Computed values

[r2SCAN] TaRh3Zn2 (P4/mmm): NN Rh–Zn separation = 2.60 Å, NN Ta–Rh separation = 2.66 Å